Simulation summary

| formula | symmetry | method | remark | result | experiment |
|---|---|---|---|---|---|
| K2ThSb2 | P-3m1 | r²SCAN | - | mass density 4.841 g/cm^3; mean nearest-neighbor separation 3.302 angstrom; cell length a 4.919 angstrom; c-axis lattice parameter 9.064 angstrom; average distance from the K site to its 7 nearest neighbors 3.573 angstrom | - |
| PtMo2Si2 | C2/m | r²SCAN | - | mass density 10.11 g/cm^3; mean nearest-neighbor separation 2.422 angstrom; cell length a 9.811 angstrom; length of lattice vector b 3.901 angstrom; c-axis lattice parameter 8.668 angstrom; angle between the a and c axes of the conventional cell 118.6 ° | - |
| K4Mg2ZrTiSi4 | P-42m | r²SCAN | - | mass density 2.29 g/cm^3; energy above the convex hull of competing phases 173 meV/atom; atomization energy per atom 3.19 eV per atom | - |
| In8Ga3 | C2/m | r²SCAN | elastically unstable | mass density 6.76 g/cm^3 | - |
| a-HfO2-TiO2 (29 mol% TiO2, balance HfO2) | - | r²SCAN+rVV10 | a learned potential made the glass | ρ 7.995 g/cm^3; E-modulus 139.374 GPa; avg. CN of cations 6.232; average bond distance 2.062 angstrom; E_form -3.609 eV per atom | - |
| MoGaO4 | Cmmm | r²SCAN | - | mass density 6.099 g/cm^3; mean nearest-neighbor separation 1.932 angstrom; cell length a 6.437 angstrom; length of lattice vector b 6.710 angstrom; c-axis lattice parameter 2.896 angstrom; average distance from the Ga site to its 6 nearest neighbors 1.963 angstrom | - |
| Tl2SnS3 | Pnma | r²SCAN+rVV10 | - | mass density 6.21 g/cm^3; energy above the convex hull of competing phases 45 meV/atom; atomization energy per atom 3.37 eV per atom | Tl2SnS3 (monoclinic, C2/m): density = 6.3 g/cm³ (calculated from lattice parameters, X-ray density) |
| Zr2Nb4In | I4/mmm | r²SCAN+rVV10 | - | mass density 8.05 g/cm^3; energy above the convex hull of competing phases 45 meV/atom; atomization energy per atom 6.07 eV per atom; electronic DOS g(EF) 1.13 per eV per atom | - |
| Li2Ge2AsP | Pm | r²SCAN | - | mass density 3.739 g/cm^3; mean nearest-neighbor separation 2.532 angstrom; average distance d_avg from P to the 6 nearest atoms 2.581 angstrom; average distance d_avg from As to the 6 nearest atoms 2.631 angstrom | - |
| BiSbSe4 | C2/m | r²SCAN+rVV10 | - | mass density 6.46 g/cm^3; energy above the convex hull of competing phases 14 meV/atom; atomization energy per atom 2.98 eV per atom | - |
| Cu7Al | I4/mmm | r²SCAN | - | mass density 8.326 g/cm^3; mean nearest-neighbor separation 2.531 angstrom; cell length a 3.615 angstrom; c-axis lattice parameter 14.40 angstrom; average distance from the Cu site to its 12 nearest neighbors 2.551 angstrom | - |
| Y2S3 | Fddd | r²SCAN+rVV10 | - | mass density 3.54 g/cm^3; energy above the convex hull of competing phases 26 meV/atom; atomization energy per atom 5.98 eV per atom | Y2S3 (P21/m): cohesive energy = 5.91 eV per atom (heats of formation); Y2S3 (monoclinic, P21/m): density = 3.87 g/cm³ (theoretical density) |